First-principles data

We ran r2SCAN on Sc5NiAu4 (P4/mmm) and found that its unscreened free-carrier plasma energy ħω_p is 5.45 eV, its lowest unscreened intraband plasma energy over electric-field directions is 4.78 eV, its energy of the lowest plasmon mode is 12.07 eV, its quasi-static Q_LSPR (−ε1/ε2) at 633 nm is 0.37, its solar-weighted absorptance of an optically thick sample is 40 % and its daylight transmittance of a 10 nm film is 56 %.